Computed values

Within HSEsol, Mo_W (next to 8 W) in Ta1 W3 [P4/mmm, No. 123] (1 in 24) is found to have a mean density of states in a window of roughly ±0.4 eV centred on EF of 0.331 states/eV per atom.